## YTi3N4 (space group P63/mmc)
HSE12s results
cell volume: 164.0 Å³
number of formula units Z: 2

## Fe<sub>2</sub>CoCu (space group I4/mmm)
EAM (force field) results
cell volume (Z = 8): 374.5 Å³

## Ag<sub>3</sub>Si (space group C2/m)
DFT (r2SCAN) results
conventional cell volume: 268.2 Å³
number of formula units Z: 4

## iron molybdenum oxide FeMoO₃ (space group C2/m, monoclinic)
r2SCAN+U results
unit cell volume (20 atoms): 244.4 Å³

## NaSrSb (space group P6<sub>3</sub>/mmc)
TPSSh results
unit-cell volume (6 atoms): 192.8 Å³

## Ca<sub>5</sub>Au<sub>2</sub>Ga (space group I4/mcm)
DFT (r2SCAN) results
volume of the unit cell (32 atoms): 904.0 Å³
volume per atom: 28.25 Å³

## InGaSSe (space group P6<sub>3</sub>mc)
DFT (LDA) results
volume of the conventional unit cell: 192.7 Å³
number of formula units Z: 2

## FeNi (space group R-3m)
EAM (force field) results
cell volume (hexagonal axes): 67.43 Å³
number of formula units Z: 3

## BaRuPtO<sub>6</sub> (space group P-31m)
DFT (r2SCAN) results
cell volume V: 271.2 Å³
number of atoms in the cell: 18
volume per atom: 15.07 Å³

## LaAgCuZn<sub>3</sub> (space group Amm2)
hybrid DFT (HSE06) results
volume of the conventional unit cell: 223.6 Å³
number of atoms in the cell: 12
volume per atom: 18.63 Å³

## Ba<sub>2</sub>Ag<sub>4</sub>InGe<sub>3</sub> (space group P-4m2)
r2SCAN+rVV10+SOC results
conventional cell volume: 234.7 Å³
number of atoms in the cell: 10

## Ba<sub>2</sub>In<sub>6</sub>BiSb (space group Amm2)
hybrid DFT (HSE06) results
unit-cell volume: 654.9 Å³
number of atoms in the cell: 20

## KCaLuH<sub>6</sub> (space group P-6m2)
DFT (r2SCAN) results
cell volume: 106.9 Å³
number of formula units Z: 1

## antifluorite lithium sulphide
AM05 results
unit cell volume (Z = 4): 183.9 Å³

## AuTl<sub>2</sub>Br (space group I4/mcm)
r2SCAN+rVV10 results
volume of the conventional unit cell: 439.4 Å³
number of atoms in the cell: 16

## TiW<sub>2</sub> (space group Cmme)
DFT (PBEsol) results
cell volume V (12 atoms): 190.6 Å³